First-principles data

| crystal | space group | functional | remark | result |
|---|---|---|---|---|
| HfZrV2Si4 | Pmm2 | SevenNet-l3i5 (machine-learned potential) | doubtful: it relaxed to a cell whose proportions differ from the given one's by over 8% | cell volume V 125.8 Å³; number of formula units Z 1 |
| V₃AlC₂N₂ | P6̄m2 | r²SCAN | doubtful | cell volume (Z = 1) 72.49 Å³ |
| Sc₄AsS₃ | R3̄m | r²SCAN | - | conventional cell volume (hexagonal axes) 441.1 Å³; number of formula units Z 3; volume per atom 18.38 Å³ |
| MgCu2SiS3Se | Cm | MS0 | - | unit-cell volume 309.2 Å³; number of formula units Z 2 |